r2SCAN meta-GGA gives rhombohedral Ta2CoAl3 in R-3m a conventional cell volume (hexagonal axes, 18 atoms) of 261.5 Å³. r2SCAN meta-GGA gives CuGe2P3 in Cc a conventional cell volume of 458.3 Å³ and a number of atoms in the cell of 24. WC predicts that Co3Pt2Si10 in I4/mmm has a conventional cell volume of 418.9 Å³ and a number of atoms in the cell of 30. HSE06 hybrid DFT predicts that rhombohedral ZnSc4As4S in R3m has a conventional cell volume (hexagonal axes) of 805.0 Å³ and a number of atoms in the cell of 30. DFT (PBE) gives rhombohedral Sb in R-3m a conventional cell volume (hexagonal axes) of 190.6 Å³, a number of atoms in the cell of 6 and a volume per atom of 31.76 Å³. HISS predicts that cubic V2MoCr in Fm-3m has a conventional cell volume (16 atoms) of 208.2 Å³. PET-OMat-S (machine-learned potential) gives rhombohedral ZrTiN2 in R-3m a conventional cell volume (hexagonal axes) of 130.8 Å³ and a number of formula units Z of 3. DFT (PBEsol) gives rhombohedral La8SbAs4S3 in R-3m a conventional cell volume (hexagonal axes, Z = 3) of 1330 Å³. r2SCAN+U predicts that cubic NaCu3Zn2Ru2O12 in Pn-3 has a conventional cell volume (Z = 2) of 404.0 Å³ and a volume per atom of 10.10 Å³. rev-vdW-DF2 predicts that SnMoSe4 in P3m1 has a conventional cell volume of 140.4 Å³ and a number of formula units Z of 1. r2SCAN meta-GGA gives Ac2PH2Br in P-3m1 a conventional cell volume of 135.3 Å³ and a number of atoms in the cell of 6. PET-OMat-S (machine-learned potential) gives rhombohedral Li4AgCuSb2 in R3m a conventional cell volume (hexagonal axes) of 411.8 Å³, a number of formula units Z of 3 and a volume per atom of 17.16 Å³.